First-principles data

PBE gives monoclinic Ag3 Au2 Ni3 Sn4 (No. 10) a volume of the unit cell of 220.3 Å³ and a number of atoms in the cell of 12.
r²SCAN predicts that trigonal O3 Sc1 Y1 (No. 156) has a volume of the unit cell (5 atoms) of 61.80 Å³ and a volume per atom of 12.36 Å³.
r²SCAN gives tetragonal Al1 Co9 (No. 83) a volume of the unit cell (10 atoms) of 111.6 Å³ and a volume per atom of 11.16 Å³.
r²SCAN gives ScAs (F-43m) a volume of the unit cell (8 atoms) of 226.5 Å³.